First-principles data

Q: What does r2SCAN+rVV10 with HSE06 band edges give for P6/mmm YCu5(0001) on P63mc CdS(0001)A, fit 2 (remark: this method failed a lab check: a barrier's change between two metals on one substrate)?
A: The Φ_Bn is 0.499 eV and the Φ_Bp is 1.69 eV.

Q: What does r2SCAN with HSE06 band edges give for Ru2Si on BP(001) (remark: this method failed a lab check: a barrier's change between two contacts on one III–V crystal; this method failed a lab check: a barrier's change between two nitrides or other such compounds on Si or Ge)?
A: The Φ_Bn is 1.41 eV and the Φ_Bp is 0.54 eV.

Task: estimate the r2SCAN+rVV10 with HSE06 band edges result for orthorhombic TiSi (001) on a hexagonal CdS (11-20) substrate (remark: this method failed a lab check: a barrier's change between two metals on one substrate).
Answer: Φ_Bn -0.02 eV and Φ_Bp 2.21 eV

Task: estimate the r2SCAN with HSE06 band edges result for Ca on InGaP2(001) (remark: this method failed a lab check: a barrier's change between two contacts on one III–V crystal; this method failed a lab check: a barrier's change between two nitrides or other such compounds on Si or Ge).
Answer: Φ_Bn 0.22 eV and Φ_Bp 1.51 eV